Computed values

trigonal Mg2ZnO3 (P-3m1, trigonal); HSE06 hybrid DFT; κph at 300 K along the most thermally conductive direction, from the BTE at the HSE06 level 13.74 W/m-K
rhombohedral B6As (R-3m, rhombohedral); HSE06 hybrid DFT; κph at 300 K along the most thermally conductive direction, from the BTE at the HSE06 level 163.17 W/m-K; ΔκL/κL from natural to isotopically pure composition (HSE06, 300 K) 8.3 %
Ruddlesden-Popper Ba2ZrO4 (I4/mmm); HSE06 hybrid DFT; κph at 300 K along the most thermally conductive direction, from the BTE at the HSE06 level 3.52 W/m-K
tetragonal CuGaSi2As4 (I-4, tetragonal), temperature: 300; HSE06 hybrid DFT; κph at 300 K along the most thermally conductive direction, from the BTE at the HSE06 level 25.99 W/m-K; average isotopically pure lattice thermal conductivity at 300 K (BTE, HSE06) 25.71 W/m-K; four-phonon scattering rate normalized to the total rate for heat-carrying phonons at 300 K (BTE at the HSE06 level) 9.8 %; phonon mean free path at 50% cumulative lattice thermal conductivity at 300 K (BTE, HSE06) 336.5 nm; κL along a at 300 K (HSE06, BTE) 25.99 W/m-K; bb component of the lattice thermal conductivity tensor at 300 K (BTE with HSE06 force constants) 25.99 W/m-K
Al6Ge5 (R-3c); HSE06 hybrid DFT; κph at 300 K along the most thermally conductive direction, from the BTE at the HSE06 level 7.03 W/m-K